Formula	Space group	Case	Functional	Energy of cleavage [J m-2]
SnZnSe$_{2}$	R3m	free-standing 2D crystal, 4L	PBE+D3(BJ)	0.5
HfSeTe	P3m1	free-standing 2D crystal, 1L nanosheet	PBE+D3(BJ)	0.5
SnHgSe$_{2}$	Cm	free-standing 2D crystal, 4L	PBE+D3(BJ)	0.5
Janus PtSSe	P3m1	sheet, 2 layers	PBE+D3(BJ)	0.7
Hf$_{2}$TiS$_{6}$	C2/m	free-standing 2D crystal, 2L	rev-vdW-DF2	0.3
indium monoselenide	R3m	free-standing 2D crystal, 3L	PBE+D3(BJ)	0.3
Mo$_{3}$S$_{5}$Se	Cm	free-standing 2D crystal, 2L	PBE+D3(BJ)	0.6
In4Se3S	Pm	sheet, 2 layers	r2SCAN+D3(BJ)	0.3
Ga$_{2}$SeS	P3m1	free-standing 2D crystal, 2L	LDA	0.1
2H-tin disulfide	-	free-standing 2D crystal, 1L nanosheet	r2SCAN+rVV10	0.3
carbon	R$\bar{3}$m	free-standing 2D crystal, 4L	rVV10	0.5
boron nitride	P$\bar{6}$m2	free-standing 2D crystal, 3L	rev-vdW-DF2	0.4
ScNbN$_{2}$Br$_{2}$	Pmm2	free-standing 2D crystal, 1L nanosheet	PBE+D3(BJ)	0.3
InGaO$_{2}$	R3m	free-standing 2D crystal, 1L nanosheet	PBE+D3(BJ)	0.4
SnPtS$_{2}$Se$_{2}$	Pm	free-standing 2D crystal, 2L	SevenNet-l3i5+D3(BJ) (machine-learned potential)	0.5
W$_{2}$SSe$_{3}$	P2/m	free-standing 2D crystal, 2L	PET-OMat-S+D3(BJ) (machine-learned potential)	0.6